Calculated properties

[r²SCAN] Ba₃Sr₂CaO₆ [Pmm2, #25]: r2SCAN high-frequency relative permittivity = 3.71
[r²SCAN] dittmarite-type KMgPO₄·H₂O: r2SCAN high-frequency relative permittivity = 2.43
[r²SCAN] SrAlO(BO₃) [Pccn, #56]: r2SCAN high-frequency relative permittivity = 2.68
[r²SCAN] K₂Pb₂O₃ [I2₁3, #199]: r2SCAN high-frequency relative permittivity = 4.69